Task: estimate the r2SCAN+rVV10 with HSE06 band edges result for I41md TaP(101) on Pmc21 ScAlN2(100) [wurtzite (11-20)], fit 2 (remark: this method failed a lab check: a barrier's change between two metals on one substrate).
Answer: n-SBH 1.86 eV and p-SBH 2.35 eV

Q: What does DFT (r2SCAN) give for Si(001)/TiSi(111) heterointerface with Ge atoms occupying Si sites (sheet concentration of 1.12×10¹⁴ atoms/cm²) (remark: an idealized interface; this method failed its lab check)?
A: The n-type SBH is 0.37 eV and the hole barrier height is 0.41 eV.

Q: What does r2SCAN with HSE06 band edges give for the interface between tantalum disilicide and silicon(110), with segregated Be (remark: this method failed its lab check)?
A: The n-SBH is 0.47 eV and the p-SBH is 0.65 eV.

Task: estimate the r2SCAN+rVV10 with HSE06 band edges result for rhenium(0001) deposited on rutile-type magnesium fluoride (100).
Answer: n-SBH 2.88 eV